DFT results

formula; symmetry; functional; volume of the unit cell (24 atoms) [Å³]
BaCrO4 (barium chromate); Pnma; BEEF-vdW; 396.7